zinc-blende boron monophosphide [F4̄3m, #216] was studied in r2SCAN+rVV10, where its TO phonon at Γ equals 822 cm⁻¹. When it is measured, the zone-centre TO phonon is 24.6 THz.